compound	symmetry	method	calculated direct band gap [eV]
tetragonal ReNa2O4Cl	#81	HSE	4.44